DFT results

211 MAX phase AlCV2, -2% uniaxial strain along [11-20] by PBEsol → D(E) averaged from about 0.2 eV below to about 0.2 eV above E_F 0.545 states/eV per atom, E(ε) − E(0) 5.015 meV per atom, uniaxial stress (+ tensile, − compressive) -6.755 GPa
C17H19ClN2Ti (space group P-1) by r2SCAN+rVV10 shifted to the HSE06 gap → RI at 589 nm (51° from the c axis) 1.78, refractive index at 589 nm for light polarized at 16° to b 1.92, RI at 589 nm (39° from the c axis) 2.14
CaMnO8S2 (space group C2/m) by B3LYP → lowest optical-branch frequency at the BZ center (negative for an imaginary mode) 59.58 cm-1
FeHf2Ni (space group P4/mmm) by r2SCAN → electron occupation of the 5d subshell per hafnium atom 3.1, normalized first moment of the occupied Hf 5d projected density of states about E_F -2.59 eV, electron occupation of the 3d subshell per iron atom 6.9, normalized first moment of the occupied Fe 3d projected density of states about E_F -1.80 eV, electron occupation of the 3d subshell per nickel atom 8.8, normalized first moment of the occupied Ni 3d projected density of states about E_F -2.43 eV
R-3 MgPSe3(0001) deposited on P6_3mc InN(11-20) by r2SCAN+rVV10 → work of separation (WoS) 0.35 J m-2, minimum interfacial distance 3.03 angstrom, interface dipole potential step ΔV -0.39 eV
Br6Li2Pa (space group P-31c) by r2SCAN+rVV10 → Pa local moment 0.97 Bohr magnetons
Ba4La2O12RuSb (space group C2/m) by r2SCAN → max. phonon frequency 731 cm-1, mean phonon frequency 274 cm-1, Debye temperature Θ_D based on the mean phonon frequency ⟨ω⟩ 525 K, maximum phonon gap 66 cm-1, energy of zero-point lattice vibrations 50.9 meV per atom, c_v at 298 K 0.336 J g⁻¹ K⁻¹
Ba2PSb2Sc2(100) slab (space group I4/mmm), 12.3 Å film by HSEsol (remark: doubtful: it includes the strain energy of another functional's geometry) → E_surf 0.70 J m-2
Bi2O4Sr (space group C2/m), v_{O}, site 4i at 0.33 0 0.58 by r2SCAN+rVV10 with HSE06 band edges (remark: further charges may be stable) → zero-phonon line for hole capture in charge state +1 2.24 eV, d_FC (hole capture, initial charge state +1) 1.73 eV, average phonon energy ⟨ħω⟩ for hole trapping at a defect of charge +1 23 meV, lower-bound estimate of the Huang–Rhys parameter S for hole trapping in charge state +1 73.8, classical energy barrier for hole capture by multiphonon emission at charge +1 0.04 eV
Cs2HfF6 (space group P-3m1) by BLYP → lattice constant a 6.592 angstrom, c 5.277 angstrom [experiment: a = 6.39, c = 5 Å (hexagonal, powder, X-ray diffraction card)]
Ti3Pt4Zn2 (space group C2/m) by r2SCAN → formation energy from the elements -0.81 eV/atom
Hf2N2O (space group P1) by r2SCAN shifted to the HSE06 gap → refractive index at 589 nm in a direction 38° from the a axis 2.57, RI at 589 nm (17° from the c axis) 2.60, refractive index at 589 nm for light polarized at 28° to b 2.61
SrAgZnGa (space group R3m) by PBEsol → D(E) averaged from about 0.2 eV below to about 0.2 eV above E_F 0.499 states/eV per atom, average Fermi velocity 5.679 10⁵ m/s, G_VRH 21.82 GPa, Hill-averaged Young's modulus 56.69 GPa, elastic stiffness coefficient c11 103.0 GPa, elastic stiffness coefficient c12 37.17 GPa
La5Rh (space group C2/m) by r2SCAN → maximum ρλ over the transport axes 43.7 ×10⁻¹⁶ Ω m²
MnO6Ti2Zn (space group R3) by HSE06 → magnetic moment per atom 0.00 μB/atom
imiterite (Ag2HgS2) by r2SCAN → splitting of the top two valence bands 0.01 eV